Computed values

KIn(CO3)2 (space group R-3, no. 148), temperature: 300 K / DFT-r2SCAN / ρc_v: 2.01 MJ/(m³ K)
LaSbO (space group C2/m, no. 12) / DFT-r2SCAN / dNN(La–O): 2.41 Å / NN Sb–Sb separation: 2.89 Å
C6H8NO3P (space group P21) / DFT-HSE06 / calculated VBM–CBM gap: 5.08 eV
Y5SeS4 (space group C2/m) / DFT-r2SCAN / bulk modulus B: 95 GPa
ZrAg5 (space group C2/m, no. 12) / DFT-r2SCAN / volume per atom: 18.0 Å³/atom
delafossite LaCuO2, uniaxially strained by +1% along [11-20] / DFT-HSE06 / frequency of the lowest Γ-point optical mode (negative values denote imaginary frequencies): 114.6 1/cm
Ba2RhO4 (space group I4_1/acd, no. 142) / DFT-r2SCAN / root-mean-square displacement of Ba along one axis at 298 K: 0.080 Å / root-mean-square displacement of Rh along one axis at 298 K: 0.060 Å / root-mean-square displacement of O along one axis at 298 K: 0.102 Å
Ba2CaYSe4 (space group P2/m, no. 10) / r2SCAN+rVV10 / dNN(Y–Se): 2.92 Å / dNN(Ca–Se): 2.97 Å / dNN(Ba–Se): 3.22 Å
AuGaSe2 (space group P42/m) / DFT-PBEsol / electron effective mass: 0.66 m0
MgCrPd6 (space group P4/mmm, no. 123), neutral hydrogen interstitial, supercell of 32 atoms / DFT-r2SCAN / electronic DOS in a window of about ±0.4 eV centered on the Fermi energy: 0.870 states/eV per atom / net μ_spin per cell: 0.001 μ_B / largest local spin magnetic moment μ_spin: 3.474 μ_B
Sc6AuZn3 (space group P2_1/m, no. 11) / DFT-r2SCAN / ρλ along the worst axis: 43.2 ×10⁻¹⁶ Ω m²
CaN2 (space group I4/mmm) / DFT-r2SCAN / K/G: 2.62 / compressional wave velocity: 6.70 km/s / transverse acoustic velocity: 3.37 km/s / Debye velocity: 3.78 km/s / Debye temperature θD: 480 K / minimum lattice thermal conductivity κ_min: 1.4 W/(m K)
ZrNbGa2Al4 (space group P4mm, no. 99) / DFT-r2SCAN / bulk modulus B: 121 GPa
GeS2 (space group P4_2/nmc, no. 137), temperature: 600 K / r2SCAN+rVV10 / lattice contribution to the thermal conductivity parallel to a: 17 W/(m K) / lattice thermal conductivity κl in the b direction: 17 W/(m K) / lattice thermal conductivity along the c axis: 0.64 W/(m K)
K5IBr4 (space group I4/mmm, no. 139) / r2SCAN+rVV10 / 3p orbital population per K atom (occupied states): 6.0 / barycentre of the filled part of the K 3p band referenced to the valence band edge Ev: -11.94 eV / 5p orbital population per I atom (occupied states): 5.7 / barycentre of the filled part of the I 5p band referenced to the valence band edge Ev: -0.53 eV / 4p orbital population per Br atom (occupied states): 5.8 / barycentre of the filled part of the Br 4p band referenced to the valence band edge Ev: -0.91 eV
ScInSe3 (space group P2_1/m, no. 11) / r2SCAN+rVV10 / E_form: -1.31 eV/atom